Simulation summary

r2SCAN gives MnCoSn [Cmcm] a formation energy of 0.0 eV atom⁻¹.